Computed values

ordered inverse spinel Mg$_{2}$MnO$_{4}$
functional: r2SCAN+U
isochoric specific heat at 298 K: 0.735 J/(g K)

Zn4Te3Se (P-43m)
functional: r2SCAN+rVV10
isochoric specific heat at 298 K: 0.265 J/(g K)

Ba$_{2}$Mg(BO$_{3}$)$_{2}$ (R$\bar{3}$m, #166)
functional: r2SCAN
isochoric specific heat at 298 K: 0.453 J/(g K)

Cs$_{2}$AgNbS$_{4}$ (cesium silver niobium sulfide) (Fddd, #70)
functional: r2SCAN+rVV10
isochoric specific heat at 298 K: 0.310 J/(g K)

Ca4Bi2O (I4/mmm)
functional: r2SCAN+rVV10
isochoric specific heat at 298 K: 0.276 J/(g K)

K$_{3}$Ta$_{3}$O$_{6}$(BO$_{3}$)$_{2}$ (P$\bar{6}$2m, #189)
functional: r2SCAN
isochoric specific heat at 298 K: 0.416 J/(g K)

vacancy-ordered double perovskite Cs$_{2}$PtBr$_{6}$
functional: r2SCAN+rVV10
isochoric specific heat at 298 K: 0.232 J/(g K)

Mg14MnVO16 (P4/mmm)
functional: r2SCAN+U
isochoric specific heat at 298 K: 0.850 J/(g K)

Y$_{2}$Ge$_{2}$O$_{7}$ (P4$_{3}$2$_{1}$2, #96)
functional: r2SCAN
isochoric specific heat at 298 K: 0.470 J/(g K)

CaMgCoF$_{6}$ (calcium magnesium cobalt fluoride) (P$\bar{3}$1c, #163)
functional: r2SCAN+U
isochoric specific heat at 298 K: 0.799 J/(g K)

Ag$_{5}$PS$_{4}$Cl$_{2}$ (Amm2, #38)
functional: r2SCAN
isochoric specific heat at 298 K: 0.359 J/(g K)

CsMnCl3 (R-3m)
functional: r2SCAN+U+rVV10
isochoric specific heat at 298 K: 0.407 J/(g K)

MgZn2P2 (P-3m1)
functional: r2SCAN
isochoric specific heat at 298 K: 0.528 J/(g K)

Dy2NiMnO6 (P21/c)
functional: r2SCAN+U
isochoric specific heat at 298 K: 0.360 J/(g K)

SrLaAuTe$_{3}$ (strontium lanthanum gold telluride) (Pnma, #62)
functional: r2SCAN+rVV10
isochoric specific heat at 298 K: 0.182 J/(g K)

Sc$_{2}$S$_{3}$ (scandium sulfide) (C2/m, #12)
functional: r2SCAN
isochoric specific heat at 298 K: 0.600 J/(g K)